Calculated properties

| Compound | Space group | System | Theory | Remark | Result |
|---|---|---|---|---|---|
| NbW4Mo | C2/m | -3% uniaxial strain along [010] | r2SCAN | - | electronic DOS in a window of about ±0.2 eV centered on the Fermi energy 0.377 states/eV per atom; strain energy 15.28 meV per atom; uniaxial normal stress (compression negative) -9.870 GPa |
| Co1 La2 Ni1 O6 | R3̄ | - | HSE06 | - | largest magnitude of the magnetisation integrated over one Ni-centred atomic sphere 1.59 μB; largest magnitude of the magnetisation integrated over one Co-centred atomic sphere 1.35 μB |
| Al1 Mo3 V4 | P4/mmm | - | r2SCAN | - | spectral extent of optical hyperbolicity 0.00 eV; average imaginary part of the interband relative permittivity (800–2500 nm) 59 |
| As3 Cu1 Pb2 | Cc | - | PET-MAD-S 1.6 (machine-learned potential) | without LO-TO splitting | top zone-centre optical mode 242 1/cm |
| Ca2 Ga3 Pt4 Sn1 | P4̄m2 | - | r2SCAN | - | interband contribution to ε_2 at 0.5 eV 89; interband contribution to ε_2 at 0.75 eV 51; interband contribution to ε_2 at 1 eV 43; interband contribution to ε_2 at 1.25 eV 38; interband contribution to ε_2 at 1.5 eV 29; interband contribution to ε_2 at 2 eV 17 |
| Ag3 F7 Si1 | Cm | In_Si center, 1 in 4 | PBEsol | - | a 8.522 Å; lattice parameter b 7.152 Å; unit cell dimension c 5.805 Å; mean distance between the dopant and its 6 nearest neighbours 2.088 Å; relative change in volume per atom 0.266 % |
| C₂₂H₂₈MgN₂O₁₀ | P1̄ | - | HSE06 | - | calculated E_g (direct) 3.66 eV; calculated band gap including spin-orbit coupling 3.59 eV |
| I1 Na1 O6 Pt1 | P3̄1c | - | r2SCAN | - | formation energy per atom -0.76 eV/atom |
| Co2NiAl3 | P4/mmm | - | MACE-MPA-0 (machine-learned potential) | - | atomic volume 11.7 Å3/atom |
| Au1 Ir3 Y4 | P4/mmm | - | r2SCAN | - | real part of the dielectric constant at a wavelength of 633 nm -5.1; imaginary permittivity ε″ at 633 nm 9.6 |
| glassy O₅₇.₁₄Al₂₈.₅₇Mg₁₄.₂₉ | - | Hf_Al center, mean over sites | HSE06 | this method failed its lab check; a learned potential made the glass | effective on-site correlation energy U at charge 0 0.16 eV |
| Co(0001) on MoSi2(001) (molybdenum disilicide structure) | - | - | r²SCAN+rVV10 | this method failed its lab check | work of separation (WoS) 4.01 J/m2; work of adhesion (capped at twice the metal surface energy) 4.01 J/m2; contact angle (CA) 55 deg |
| C₃HAg₂N₃O₃ | C2/c | - | r²SCAN+rVV10 | - | elastic constant C46 15.0 GPa |
| Cr1 F6 Ge1 Mn1 | Cc | - | r²SCAN+U | - | shear modulus 9.1 GPa; Young's modulus E 22.6 GPa; Poisson's ratio 0.25; calculated density 3.48 g/cm^3; bulk modulus B 14.1 GPa; A_U 1.5 |
| Sr2Zn4InGe3 | P-4m2 | (001) surface, ending in Sr over Ge and, on the other side, ending in Zn over InGe | r2SCAN | - | mean surface energy γ 0.98 J/m2; average isotropic surface stress (positive = tensile) -0.3 N/m |
| LiAgTaNbO6 | R3 | - | v2-sregTM | doubtful | electron effective mass 1.72 m_e |
| Er3 Ge13 Ru4 | Pm3̄n | - | r2SCAN | - | incompressibility 122 GPa |
| HP-Bi₂O₃ | - | - | r2SCAN | - | ferroelectric switching barrier (upper bound) 214 meV per atom; upper bound on the polar well depth 214 meV per atom; upper limit of the intrinsic coercive field 44.9 MV/cm; excess energy of the non-polar reference phase over the polar crystal 214 meV per atom |
| Cu1 K1 Li1 O4 P1 | P3₂ | - | r2SCAN | - | calculated density 3.25 g/cm^3; energy relative to the most stable decomposition products 102 meV per atom; cohesion energy 4.68 eV/atom |
| PtO2 | P-3m1 | - | r²SCAN+rVV10 | - | monolayer electron affinity χ 5.16 eV; layer height h from lowest to highest nucleus 1.89 Å; relaxation strain of the exfoliated layer -0.5 %; bulk interlayer spacing 4.02 Å; closest interlayer contact distance 2.82 Å |
| K3 Sb1 Se4 | R3c | positive charge carriers (holes) | r²SCAN + spin-orbit coupling | - | maximum S²σ/τ at room temperature 8.4 ×10¹⁰ W/(m K² s); maximum S²σ/τ at 600 K 18 ×10¹⁰ W/(m K² s); maximum S²σ/τ at 900 K 21 ×10¹⁰ W/(m K² s) |
| C2H12Ga2N2 | P21/c | at 4 GPa | r²SCAN+D3(BJ) | - | a 4.757 Å; lattice parameter b 6.774 Å; unit cell dimension c 9.412 Å; calculated density 2.446 g/cm^3; nearest-neighbor distance averaged over all atoms 1.223 Å; shortest Ga–X distance (X in the first shell) 1.553 Å |
| Hf3 Ni2 Pt1 Zn3 | P6̄2m | - | r2SCAN | - | wavelength at the reflectance minimum 690 nm; R_min at the reflectivity dip 37 % |
| BaTi₀.₂₅Nb₀.₇₅O₃ | Pm3̄m | random substitutional alloy | r2SCAN | - | formation energy per atom -3.20 eV/atom |
| Mo1 Se3 Te1 W1 | P6̄m2 | at 600 K | r²SCAN+rVV10 | - | median phonon group velocity (heat-carrying modes, minimum-κ direction) 1.3 km/s; median τ of heat-carrying phonons along the direction of lowest κ 73 ps |
| LaAlO₃/NaNbO₃ heterojunction grown on NaNbO₃(001) | - | - | a dielectric-dependent hybrid + spin-orbit coupling | this method failed a lab check: barrier for electrons | CBO (NaNbO₃ − LaAlO₃) -2.064 eV |
| Ag1 Ge1 P3 Si1 | Cm | n-type conduction | HSE06 + spin-orbit coupling | - | Seebeck coefficient (1e+18 cm⁻³ doping, 900 K) -102 uV/K; Seebeck coefficient (1e+19 cm⁻³ doping, 900 K) -188 uV/K; Seebeck coefficient (1e+20 cm⁻³ doping, 900 K) -258 uV/K; Seebeck coefficient (1e+21 cm⁻³ doping, 900 K) -120 uV/K |
| Pb2 Ra1 S3 | Immm | - | r²SCAN+rVV10 | - | calculated E_g 1.81 eV |
| AgCuO2 | P2/m | - | r²SCAN+U | - | mean Ag Bader volume 15.8 Å^3; mean Cu Bader volume 11.7 Å^3; mean O Bader volume 11.6 Å^3 |
| S3 Se1 Ti1 W1 | R3m | - | r2SCAN | - | electronic DOS in a window of about ±0.2 eV centered on the Fermi energy 0.354 states/eV per atom |
| Al6 Ti1 W1 | C2/m | +0.5% uniaxial strain along [100] | MACE-MPA-0 (machine-learned potential) | - | strain energy 0.302 meV per atom; uniaxial normal stress (compression negative) 1.296 GPa |
| As1 Cu2 K4 Sb1 | Amm2 | at 300 K | r²SCAN+rVV10 | - | frequency ω at which the normalized cumulative κ_L of 100 nm grains reaches 50% 36 1/cm; frequency ω at which the normalized cumulative κ_L of 100 nm grains reaches 90% 90 1/cm |